First-principles data

With DFT (r2SCAN), we obtain for marcasite-type FeP2 (Pnnm) a density of 5.19 g/cm³, an energy above competing phases of -37 meV/atom and a cohesive energy of 4.25 eV/atom. Measurements on FeP2 (Pnnm) find a density of 5.11 g/cm³ (loellingite, 298 K). With DFT (r2SCAN), we obtain for Ag2CO3 (P2_1/m) a density of 6.10 g/cm³, an energy above competing phases of -83 meV/atom and a cohesive energy of 4.50 eV/atom. In experiments on Ag2CO3 (P21/m), the density is 6.08 g/cm³ (298 K). With DFT (r2SCAN), we obtain for Co6IrPd (Fm-3m) a density of 11.24 g/cm³, a cohesive energy of 4.93 eV/atom and a states at Fermi level of 0.68 per eV per atom. With DFT (r2SCAN), we obtain for C4CaLi2MgN2 (Cm) a density of 2.20 g/cm³ and a cohesive energy of 5.11 eV/atom. Calculations on TcTi (Pm-3m) with DFT (r2SCAN) yield a density of 8.20 g/cm³, a cohesive energy of 6.00 eV/atom and a states at Fermi level of 0.79 per eV per atom. Calculations on LaBiS2Cl2 (Pmn21) with DFT (r2SCAN) yield a density of 4.95 g/cm³, an energy above competing phases of 44 meV/atom and a cohesive energy of 4.18 eV/atom. Calculations on Cl6CuK2Pd (P2_1) with r2SCAN+rVV10 yield a density of 3.15 g/cm³, an energy above competing phases of 15 meV/atom and a cohesive energy of 3.22 eV/atom. Calculations on K2Sn4Sr (C2/c) (no spin) with DFT (PBE) yield a density of 3.53 g/cm³ and a cohesive energy of 2.59 eV/atom. With DFT (r2SCAN), we obtain for CrO3Tl3 (P6_3/m) a density of 7.79 g/cm³, an energy above competing phases of 33 meV/atom and a cohesive energy of 3.87 eV/atom. With r2SCAN+U, we obtain for CrF6Li3 (R-3) a density of 3.11 g/cm³. Calculations on Cu3S2 (Pn-3m) with DFT (r2SCAN) yield a density of 5.41 g/cm³, an energy above competing phases of 74 meV/atom, a cohesive energy of 3.71 eV/atom and a states at Fermi level of 0.66 per eV per atom. Calculations on Ir3Zr (P6_3/mmc) with DFT (PBEsol) yield a density of 18.10 g/cm³, a mean distance to the nearest neighbour of 2.738 Å, a lattice constant a of 5.601 Å, a lattice constant c of 4.511 Å and a mean distance from the Ir site to its 12 nearest neighbours of 2.783 Å. With DFT (PBE), we obtain for Ir5Ru2V (Cmmm) a density of 17.82 g/cm³, an energy above competing phases of 93 meV/atom, a cohesive energy of 7.13 eV/atom and a states at Fermi level of 0.96 per eV per atom. With DFT (PBEsol), we obtain for NiW3 (Pm-3m) a density of 17.56 g/cm³, a mean distance to the nearest neighbour of 2.732 Å, a lattice constant a of 3.864 Å and a mean distance from the W site to its 12 nearest neighbours of 2.732 Å. With DFT (r2SCAN), we obtain for AuSi3Sr (P4/nmm) a density of 6.28 g/cm³, an energy above competing phases of 114 meV/atom, a cohesive energy of 4.18 eV/atom and a states at Fermi level of 0.20 per eV per atom. With DFT (PBE), we obtain for hexagonal F6MnRb2 a density of 3.57 g/cm³, an energy above competing phases of 5 meV/atom and a cohesive energy of 4.09 eV/atom. In the lab, it shows a density of 3.98 g/cm³ (hexagonal, K2MnF6 type, X-ray density).